Computed values

* C14H14Cl2CoN4 (P21, monoclinic): r2SCAN+rVV10 field gradient Vzz (Co) -4.52 ×10²¹ V/m², field gradient's asymmetry (Co) 0.61, quadrupole coupling size (Co) 45.9 MHz, highest NQR line (Co) 9.44 MHz
* cubic F10KY3, barium-on-potassium substitution (Ba_K): r2SCAN with HSE06 band edges unpaired electrons (charge +1) 0.00, unpaired electrons (charge 0) 1, unpaired electrons (charge -1) 0.00
* Al3N5Sr3 (P-1, triclinic): HSE06 magnetic moment 0.0 μB/atom
* Pb3SnTe4(001) surface (P4/mmm, tetragonal), PbTe termination above SnTe, from the bulk band edges: HSE06 surface ionization energy 4.1 eV